At the r2SCAN meta-GGA level, Ag<sub>4</sub>SiGeS<sub>6</sub> (Cm) shows a unit cell volume of 520.5 Å³ and a number of formula units Z of 2.
According to DFT (PBE), LaScO<sub>3</sub> (lanthanum scandium oxide) (P3m1) has a volume of the conventional unit cell of 70.90 Å³ and a number of atoms in the cell of 5.